formula; space group; theory; result
La2PtI2; R-3m; r2SCAN+rVV10; conventional cell volume (hexagonal axes, Z = 3) 527.8 Å³
trigonal iron diindium tetrasulfide; P-3m1; r2SCAN+rVV10; conventional cell volume (Z = 1) 160.6 Å³